DFT-HSE06 gives Te incorporated on the Si site in SiNO glass (atomic ratio Si:N:O = 40:40:20) (remark: this method missed its lab check in oxides; a learned potential made the glass) a standard deviation over sites of the vertical level above valence band (charge +2 to +1) of 1.31 eV and a standard deviation over sites of the vertical level above valence band (charge -1 to 0) of 0.89 eV.
DFT-HSE06 gives Si on O's site in amorphous HfAl2O5 (remark: this method missed its lab check; a learned potential made the glass) a standard deviation over sites of the vertical level above valence band (charge +1 to +2) of 0.31 eV, a standard deviation over sites of the vertical level above valence band (charge +1 to 0) of 0.15 eV, a standard deviation over sites of the vertical level above valence band (charge 0 to +1) of 0.41 eV, a standard deviation over sites of the vertical level above valence band (charge -1 to 0) of 0.87 eV and a standard deviation over sites of the vertical level above valence band (charge -2 to -1) of 0.42 eV.
DFT-HSE06 gives an O antisite on the N site in SiNO glass (atomic ratio Si:N:O = 36.4:18.2:45.5) (remark: this method missed its lab check in oxides; a learned potential made the glass; HSE06 spreads holes too much in silica; often inside a band) a standard deviation over sites of the vertical level above valence band (charge 0 to -1) of 0.50 eV.
DFT-HSE06 gives Ca incorporated on the Si site in SiO glass (atomic ratio Si:O = 33.3:66.7) (remark: this method missed its lab check; a learned potential made the glass; HSE06 spreads holes too much in silica; only 2 of 6 sites gave a value) a standard deviation over sites of the vertical level above valence band (charge 0 to -1) of 0.11 eV.
DFT-HSE06 gives Lu incorporated on the Ta site in TaO glass (atomic ratio Ta:O = 28.6:71.4) (remark: this method missed its lab check; a learned potential made the glass) a standard deviation over sites of the vertical level above valence band (charge -1 to -2) of 0.47 eV.
DFT-HSE06 gives Zr incorporated on the Hf site in LaHfO glass (atomic ratio La:Hf:O = 18.2:18.2:63.6) (remark: this method missed its lab check; a learned potential made the glass) a standard deviation over sites of the vertical level above valence band (charge -1 to 0) of 0.23 eV.
DFT-HSE06 predicts that P on Si's site in amorphous Si3N4 (remark: this method missed its lab check in oxides; a learned potential made the glass; only 3 of 6 sites gave a value) has a standard deviation over sites of the vertical level above valence band (charge 0 to +1) of 0.93 eV, a standard deviation over sites of the vertical level above valence band (charge 0 to -1) of 0.76 eV and a standard deviation over sites of the vertical level above valence band (charge -1 to 0) of 0.32 eV.
DFT-HSE06 predicts that an O self-interstitial in HfO glass (atomic ratio Hf:O = 33.3:66.7) (remark: this method missed its lab check; a learned potential made the glass) has a standard deviation over sites of the vertical level above valence band (charge +1 to 0) of 0.51 eV, a standard deviation over sites of the vertical level above valence band (charge -1 to -2) of 0.29 eV and a standard deviation over sites of the vertical level above valence band (charge -2 to -1) of 0.12 eV.